MgZnO2 (I-42d), holes | r²SCAN+SOC | maximum PF/τ at 300 K 24 ×10¹⁰ W/(m K² s) | maximum PF/τ at 600 K 50 ×10¹⁰ W/(m K² s) | maximum PF/τ at 900 K 61 ×10¹⁰ W/(m K² s)
CuPd2Se2 (No. 72) | r2SCAN meta-GGA | volume 17 A^3/atom
CoNi2Ge2 (No. 11) | r2SCAN meta-GGA | maximum local magnetic moment 0.72 μB | μ_0M_s 0.00 T | magnitude of the spin polarization at the Fermi level 0.00 % | energy gain of the FM state over the most stable alternative spin configuration -9 meV per magnetic atom
Ag2Au3Ge (No. 65) | r2SCAN meta-GGA | average interband contribution to Im(ε) in the 800–2500 nm range 39